Calculated properties

formula, space group, case, experiment, theory, remark, result
PaOF3, Cmcm, -, -, DFT-HSE06, -, theoretical direct gap Eg^dir 5.31 eV
hexagonal lanthanum oxide, -, -2.4% [0001] uniaxial strain, -, DFT-PBEsol, -, E_strained − E_unstrained 2.626 meV per atom; stress along the uniaxial loading direction (positive for tension) -2.094 GPa
BaBe2N2, I4/mcm, -, -, DFT-PBEsol, doubtful, orientationally averaged effective hole mass (harmonic average) 1.977 m_e
ZnPtV2O8, Pmma, -, -, DFT-r2SCAN, -, mean atomic volume 12.2 Å³/atom
hexagonal cesium magnesium chloride, P63/mmc, "+1% (0001) biaxial strain, out-of-plane dimension fixed", -, DFT-PBE, -, orientationally averaged effective hole mass (harmonic average) 2.466 m_e; E_strained − E_unstrained 0.298 meV per atom; mean in-plane stress (negative in compression) 0.286 GPa
HfPtSSe3, Pm, "sheet, 2 layers", -, DFT (LDA), -, energy of cleavage 0.35 J m⁻²
B2H6 (diborane), P21/c, -, B2H6 (phase not stated): density = 0.577 g/cm³ (90 K), r2SCAN+rVV10, -, theoretical density 0.66 g cm⁻³; cohesive energy (E_coh) 3.37 eV/atom
AgCo2Ni, P4mm, -, -, EAM (force field), -, frequency of the lowest Γ-point optical mode (negative values denote imaginary frequencies) 97.84 cm-1
BiHgO2I, P4mm, -, -, DFT-HSE06, -, theoretical band gap Eg 2.51 eV
CoTe (cobalt(II) telluride), P63/mmc, -, -, WC+SOC, doubtful, mean density of states in a window of roughly ±0.2 eV centred on EF 0.796 states/eV per atom
Ba3H4Cl, R3, -, -, r2SCAN+rVV10, the magnetic order is undecided, magnetic moment per atom 0.11 μB per atom
ScOCl, Pmmn, -, -, optB86b-vdW, -, theoretical density 2.88 g cm⁻³; formation energy ΔEcp relative to the most competing phases 18 meV per atom
B2AsSb, R3m, (11-20)-plane biaxial strain: +3%, -, DFT-PBEsol, -, E_strained − E_unstrained 24.82 meV per atom; mean in-plane stress (negative in compression) 8.015 GPa
Ca2BC2N2(CN), R3m, -, -, DFT-r2SCAN, -, theoretical density 1.88 g cm⁻³; formation energy ΔEcp relative to the most competing phases 613 meV per atom; cohesive energy (E_coh) 5.58 eV/atom
wurtzite aluminum nitride, P63mc, "+2% (0001) biaxial strain, out-of-plane dimension fixed", -, DFT-PBEsol, -, orientationally averaged effective hole mass (harmonic average) 0.630 m_e; E_strained − E_unstrained 12.13 meV per atom; mean in-plane stress (negative in compression) 9.476 GPa
Na2SrCdSb2, Pmc21, -, -, r2SCAN+rVV10, -, mean atomic volume 29.1 Å³/atom
Li4Cu2Se3, Imm2, -, -, r2SCANh, -, mean atomic volume 16.8 Å³/atom
MgRh6As4, R-3m, -, -, DFT-r2SCAN, -, theoretical density 8.36 g cm⁻³; formation energy ΔEcp relative to the most competing phases 223 meV per atom; cohesive energy (E_coh) 4.54 eV/atom; electronic DOS g(EF) 0.58 per eV per atom
IrGa3, P42/mnm, -, -, DFT-r2SCAN, -, magnetic moment per atom 0.00 μB per atom
ScWIr2B2, P-62m, -, -, DFT-r2SCAN, -, theoretical density 14.30 g cm⁻³; cohesive energy (E_coh) 7.18 eV/atom; electronic DOS g(EF) 0.15 per eV per atom
RhPoBr, C2/m, -, -, r2SCAN+rVV10, -, "m*_DOS,e 1.02 m_e; smallest principal value of the conduction-band effective mass tensor 0.30 m_e; effective electron mass mn* in the direction of largest mass 0.57 m_e; energy of the next band above the CBM at the same k-point, relative to the CBM 0.55 eV; density of states effective mass of holes mdh 1.66 m_e; minimum eigenvalue of the hole effective-mass tensor 0.50 m_e"
Sr2BiTaO6, Cmc21, -, -, DFT-r2SCAN, -, ΔEf -2.74 eV/atom
Sc2Ir, Fd-3m, -, -, DFT-r2SCAN, -, theoretical band gap Eg 0.00 eV
InSnBr3, R3c, -, -, DFT-r2SCAN, -, r2SCAN-calculated ε_inf 5.24
Rb2O (rubidium oxide), P-3m1, -, -, DFT-r2SCAN, or more, hole effective mass in the heaviest direction 50 m_e
InTiCl3, C2/c, -, -, r2SCAN+U+rVV10, -, theoretical density 3.51 g cm⁻³; formation energy ΔEcp relative to the most competing phases 29 meV per atom
HgTe (mercury telluride), Pm-3m, -, HgTe (F-43m): formation enthalpy = -7.6 kcal/mol (298 K), r2SCAN+rVV10, -, ΔEf 0.25 eV/atom
NaBaIrH6, F-43m, -, -, DFT-r2SCAN, -, magnetic moment per atom 0.00 μB per atom
GeTe (germanium telluride), R-3m, -, GeTe (R3m): density = 6.2 g/cm³, r2SCAN+D4, -, theoretical density 5.76 g cm⁻³; formation energy ΔEcp relative to the most competing phases -36 meV per atom
Tl2PtI4, P4/mmm, -, -, DFT-r2SCAN, -, magnetic moment per atom 0.00 μB per atom
AuGeAs2Te5, P2/m, -, -, r2SCAN+rVV10, -, mean atomic volume 29.0 Å³/atom
NaInO2 (sodium indate), R-3m, -, -, PET-OMAD-S (machine-learned potential), -, mean atomic volume 12.5 Å³/atom